CuFO3V (P-1, triclinic)
functional: r2SCAN+U
distance between the nearest vanadium and oxygen atoms: 1.62 angstrom
distance between the nearest copper and oxygen atoms: 1.90 angstrom
distance between the nearest copper and fluorine atoms: 1.94 angstrom